{"formula": "tetragonal MgLaLuSe4", "sg": "#107", "xc": "MACE-MPA-0 (machine-learned potential)", "cell volume [Å³]": 365.2, "number of atoms in the cell": 14}
{"formula": "cubic InBaH3", "sg": "#221", "xc": "DFT (PBEsol)", "unit-cell volume (5 atoms) [Å³]": 76.40}
{"formula": "TaNb4", "sg": "C2/m", "xc": "hybrid DFT (HSE06)", "unit cell volume (10 atoms) [Å³]": 179.1}
{"formula": "tetragonal HfAl2Ge", "sg": "#139", "xc": "DFT (r2SCAN)", "unit cell volume [Å³]": 135.1, "number of formula units Z": 2}
{"formula": "hcp Dy", "sg": "P63/mmc", "xc": "BLYP", "volume of the conventional unit cell (2 atoms) [Å³]": 65.74, "volume per atom [Å³]": 32.87}
{"formula": "rhombohedral Ba2TlSn4Bi", "sg": "#166", "xc": "r2SCAN+rVV10", "volume of the unit cell (hexagonal axes, 24 atoms) [Å³]": 803.8, "volume per atom [Å³]": 33.49}
{"formula": "alpha-germanium(II) sulfide", "xc": "rVV10", "unit cell volume [Å³]": 176.9, "number of formula units Z": 4}
{"formula": "rhombohedral silver indium disulfide (AgInS2)", "sg": "#166", "xc": "DFT (r2SCAN)", "cell volume V (hexagonal axes) [Å³]": 239.3, "number of atoms in the cell": 12}
{"formula": "monoclinic SnPtS4", "sg": "#10", "xc": "PET-MAD-S 1.6+D3(BJ) (machine-learned potential)", "unit cell volume [Å³]": 124.3, "number of atoms in the cell": 6}
{"formula": "monoclinic HfZr2TiSi4", "sg": "#6", "xc": "DFT (PBE)", "unit cell volume [Å³]": 271.0, "number of formula units Z": 2, "volume per atom [Å³]": 16.94}
{"formula": "MoCo3Pt4", "sg": "I4/mmm", "xc": "DFT (r2SCAN)", "cell volume (16 atoms) [Å³]": 222.1}
{"formula": "trigonal Ti2SSe3", "sg": "#156", "xc": "DFT (LDA)", "unit cell volume [Å³]": 115.2, "number of formula units Z": 1, "volume per atom [Å³]": 19.20}
{"formula": "hexagonal La3CuSnSe7", "sg": "#173", "xc": "DFT (PBEsol)", "cell volume (24 atoms) [Å³]": 610.3, "volume per atom [Å³]": 25.43}
{"formula": "orthorhombic NaNiTiF7", "sg": "#74", "xc": "DFT (r2SCAN)", "unit cell volume (Z = 4) [Å³]": 567.2, "volume per atom [Å³]": 14.18}
{"formula": "tetragonal In2SbAs", "sg": "#115", "xc": "r2SCAN+rVV10", "unit-cell volume [Å³]": 125.3, "number of atoms in the cell": 4}
{"formula": "trigonal Sn2C5Si", "sg": "#156", "xc": "PET-MAD-S 1.6 (machine-learned potential)", "volume of the conventional unit cell [Å³]": 98.04, "number of atoms in the cell": 8, "volume per atom [Å³]": 12.25}